DFT results

Crystal & Symmetry & Method & Absorptive part ε$_{2}$ of the interband dielectric function averaged from 800 to 2500 nm \\
\hline
GaRu$_{6}$Nb$_{5}$ & No. 12 & DFT-r2SCAN & 37 \\
RhMoNbTa & No. 99 & DFT-r2SCAN & 43 \\